Computed values

r2SCAN+rVV10 gives C₆H₁₂N₄OS (#2) a unit cell volume of 424.8 Å³ and a number of formula units Z of 2. PET-OMat-S (machine-learned potential) predicts that Ta3W (Cmcm) has a unit cell volume of 282.6 Å³ and a number of atoms in the cell of 16. LDA gives InAlPAs (#160) a unit cell volume (hexagonal axes) of 281.2 Å³ and a number of formula units Z of 3. HSE06 gives VMoAs₂ (#164) a unit cell volume (4 atoms) of 60.53 Å³. r2SCAN+U gives NiMo₂O₇ (#194) a unit cell volume (Z = 2) of 407.4 Å³. optB88-vdW predicts that C40 niobium disilicide (#180) has a unit cell volume of 134.5 Å³ and a number of formula units Z of 3. MS1 gives Au₂ZrAl (#123) a unit cell volume (4 atoms) of 69.59 Å³. HSEsol predicts that Cr₂AlN (#194) has a unit cell volume (Z = 2) of 92.03 Å³. HSE06 predicts that BaSr₂HfB₂O₈ (#164) has a unit cell volume (Z = 1) of 171.9 Å³. SevenNet-0 (machine-learned potential) gives NaAs2 (Fd-3m) a unit cell volume (Z = 8) of 541.9 Å³. SevenNet-0 (machine-learned potential) gives MgTi3Co4 (R-3m) a unit cell volume (hexagonal axes, Z = 3) of 321.5 Å³ and a volume per atom of 13.40 Å³. r2SCAN+U+rVV10 gives MgCo(OH)2Cl2 (P3m1) a unit cell volume of 99.68 Å³ and a number of formula units Z of 1.